DFT results

- Pm-3m TaIr3(100) on Fm-3m MgO(100): r2SCAN+rVV10 shortest distance across 2.27 Å, interface dipole 2.68 eV
- cubic ZrB$_{12}$(111) on top of hexagonal MoSe$_{2}$(0001): r2SCAN+rVV10 shortest distance across 3.05 Å, interface dipole 0.67 eV
- R-3m PdCoO2(01-15) on I4/mmm Ba4As2O(001): r2SCAN+rVV10 shortest distance across 2.34 Å, interface dipole 1.16 eV
- fcc Al(111) on top of rhombohedral RbSmO$_{2}$(0001): r2SCAN+rVV10 shortest distance across 3.69 Å, interface dipole 2.45 eV
- cubic Si(111) on top of SiO$_{2}$(101) (P4$_{1}$2$_{1}$2): r2SCAN+rVV10 shortest distance across 1.65 Å, interface dipole -2.19 eV
- orthorhombic Mo$_{2}$C(101) on top of tetragonal HfO$_{2}$(101): r2SCAN+rVV10 shortest distance across 2.09 Å, interface dipole -0.364 eV
- rhombohedral MgTiO$_{3}$(0001) on top of tetragonal GeO$_{2}$(101): r2SCAN+rVV10 shortest distance across 2.03 Å
- Im-3m Mo(110) on R3m InGaZnO4(11-20): r2SCAN+rVV10 shortest distance across 1.95 Å, interface dipole 0.67 eV
- cubic C(100) on top of cubic PbTiO$_{3}$(100), lattice match 2: r2SCAN+rVV10 shortest distance across 1.27 Å
- cubic ScAl$_{3}$(100) on top of cubic NaBr(100): r2SCAN+rVV10 shortest distance across 2.87 Å, interface dipole 1.44 eV
- cubic NbO(100) on top of cubic Si(100): r2SCAN+rVV10 shortest distance across 2.51 Å, interface dipole -1.36 eV
- cubic TiN(100) on top of cubic K$_{2}$PdCl$_{6}$(100): r2SCAN+rVV10 shortest distance across 2.40 Å, interface dipole -2.12 eV
- I4/mmm NbPd3(001) on I41/a CaZnF4(001): r2SCAN+rVV10 shortest distance across 2.02 Å, interface dipole -0.30 eV
- rhombohedral RbLaS2(10-14) with a cubic SiC2N4(110) overlayer: r2SCAN+rVV10 shortest distance across 2.51 Å
- tetragonal TiAl(001) on top of orthorhombic Cd$_{2}$GeAs$_{4}$(001), lattice match 2: r2SCAN+rVV10 shortest distance across 2.59 Å, interface dipole -0.0625 eV
- Fd-3m C(111) on Fm-3m MgO(100): r2SCAN+rVV10 shortest distance across 1.48 Å
- tetragonal Nb$_{3}$Si$_{2}$(111) on top of trigonal Sm$_{2}$O$_{2}$S(01-11): r2SCAN+rVV10 shortest distance across 2.13 Å, interface dipole 1.49 eV
- I4/m Hf5Te4(110) on C2/m AlNbO4(20-1): r2SCAN+rVV10 shortest distance across 2.07 Å, interface dipole -0.170 eV
- α-Ti$_{3}$SiC$_{2}$(0001) on top of chalcopyrite MgGeAs$_{2}$(100): r2SCAN+rVV10 shortest distance across 2.44 Å, interface dipole 0.847 eV
- monoclinic Nb$_{2}$Se(100) on top of orthorhombic AlGaN$_{2}$(010) [wurtzite (10-10)]: r2SCAN+rVV10 shortest distance across 2.16 Å, interface dipole -0.603 eV
- orthorhombic ZrSi(010) on top of tetragonal Na$_{3}$PaF$_{8}$(001): r2SCAN+rVV10 shortest distance across 3.19 Å, interface dipole 0.90 eV
- WC-type MoP(0001) on top of hexagonal MoS$_{2}$(0001): r2SCAN+rVV10 shortest distance across 2.42 Å, interface dipole -0.610 eV
- I4/mcm TiSb2(112) on Pna21 MgSiN2(010): r2SCAN+rVV10 shortest distance across 1.91 Å, interface dipole 0.78 eV
- fcc Pt(100) on top of orthorhombic AlGaN$_{2}$(100) [wurtzite (11-20)], lattice match 4: r2SCAN+rVV10 shortest distance across 2.08 Å, interface dipole 1.22 eV
- cubic LuMg(100) on top of tetragonal ZrO$_{2}$(001): r2SCAN+rVV10 shortest distance across 2.21 Å, interface dipole -0.86 eV
- Pm-3m TbZn(111) on Fm-3m SrCl2(111): r2SCAN+rVV10 shortest distance across 2.70 Å, interface dipole -0.247 eV
- cubic GaP(100) on top of orthorhombic InPO$_{4}$(011): r2SCAN+rVV10 shortest distance across 1.96 Å
- P63/mmc RhTe(10-10) on Pnnm PtO2(100): r2SCAN+rVV10 shortest distance across 2.02 Å, interface dipole -2.19 eV
- P-62m Pd2Si(11-21) on F-43m InAs(110): r2SCAN+rVV10 shortest distance across 2.34 Å, interface dipole 0.535 eV
- I4/mmm Pt2Si(112) on I4mm BaSrTi2O6(100) [perovskite (110)]: r2SCAN+rVV10 shortest distance across 1.73 Å, interface dipole 1.61 eV
- body-centered tetragonal In(101) on top of tetragonal NbO$_{2}$(100): r2SCAN+rVV10 shortest distance across 2.33 Å, interface dipole 0.09 eV
- C2/m Ni3Sn4(100) on Pmc21 AlGaN2(010) [wurtzite (10-10)]: r2SCAN+rVV10 shortest distance across 1.90 Å